Simulation summary

Crystal, Symmetry, System, experiment, Theory, Remark, Result
Rb2MgI3Cl, Immm, -, -, DFT (r2SCAN), -, "orientationally averaged electronic relative permittivity ε_r,∞ 3.032; directionally averaged long-wavelength refractive index 1.741"
NaMg4SbBi2, P4/mmm, -, -, DFT (r2SCAN), doubtful, "orientationally averaged electronic relative permittivity ε_r,∞ 10.16; directionally averaged long-wavelength refractive index 3.187"
TlHBr, Immm, -, -, DFT (LDA), -, "orientationally averaged electronic relative permittivity ε_r,∞ 4.153; directionally averaged long-wavelength refractive index 2.038"
Sr2Sn4TeS5, C2, -, -, DFT (PBEsol), "doubtful: the cells may differ in a second way, such as a distortion that only some of them made, so their differences needn't come from the stated change", "orientationally averaged electronic relative permittivity ε_r,∞ 17.21"
SrO3, Aea2, shear strain of +4.5% between the [100] and [010] directions, -, BLYP, -, "orientationally averaged electronic relative permittivity ε_r,∞ 2.988; directionally averaged long-wavelength refractive index 1.728"
K2HfPoO6, Fm-3m, -, -, DFT (PBEsol), doubtful, "orientationally averaged electronic relative permittivity ε_r,∞ 5.373; directionally averaged long-wavelength refractive index 2.318"
RaSrSeTe, R3m, -, -, r2SCAN+D3(BJ)-ATM, -, "orientationally averaged electronic relative permittivity ε_r,∞ 5.019; directionally averaged long-wavelength refractive index 2.240; optical birefringence (extraordinary minus ordinary) 0.010"
CsZnI3, Cmc21, -, -, DFT (LDA), -, "orientationally averaged electronic relative permittivity ε_r,∞ 3.692; directionally averaged long-wavelength refractive index 1.921; minimum optical phonon frequency ω_min at the Γ point (imaginary modes negative) 16.98 cm-1"
CsRbMg2Cl6, Fm-3m, -, -, AK13, -, "orientationally averaged electronic relative permittivity ε_r,∞ 2.449; directionally averaged long-wavelength refractive index 1.565; optical birefringence (extraordinary minus ordinary) 0.000"
sanmartinite (zinc tungstate), -, uniaxially strained by +2.4% along [001], unstrained ZnWO4 (P2/c): refractive index = 2.2, r2SCAN+D3(BJ), -, "orientationally averaged electronic relative permittivity ε_r,∞ 4.928; directionally averaged long-wavelength refractive index 2.220"
NaLiMgS2, I-4m2, -, -, DFT (PBEsol), -, "orientationally averaged electronic relative permittivity ε_r,∞ 4.049; directionally averaged long-wavelength refractive index 2.012; optical birefringence (extraordinary minus ordinary) -0.060"
Ta2O5 (tantala), Pmmn, under biaxial strain of +3% in the (001) plane, "unstrained Ta2O5 (phase not stated): electronic permittivity = 4.84 (refractive index squared), refractive index = 2.27 (at 488 nm)", DFT (PBEsol), -, "orientationally averaged electronic relative permittivity ε_r,∞ 5.457; directionally averaged long-wavelength refractive index 2.336"
Li2Pb2S3, C2/m, -, -, DFT (PBEsol), doubtful, "orientationally averaged electronic relative permittivity ε_r,∞ 8.752; directionally averaged long-wavelength refractive index 2.958"